Calculated properties

Hf-Pd-Zn compound HfPd$_6$Zn (space group #123), -0.75% (001) biaxial strain / DFT-PBEsol (remark: without LO-TO splitting) / ω$_{max}$(Γ) 216 cm⁻¹
parsonsite (Pb$_2$UO$_{10}$P$_2$) / DFT-r2SCAN (remark: without LO-TO splitting) / ω$_{max}$(Γ) 1077 cm⁻¹
Fe-Co-Pd compound Fe$_4$Co$_3$Pd (space group #139) / MACE-MPA-0 (machine-learned potential) (remark: doubtful: it relaxed to a cell whose proportions differ from the given one's by over 8%; without LO-TO splitting) / ω$_{max}$(Γ) 248 cm⁻¹
Rb3MgH5 (space group I4/mcm) / DFT-r2SCAN (remark: without LO-TO splitting) / ω$_{max}$(Γ) 1363 cm⁻¹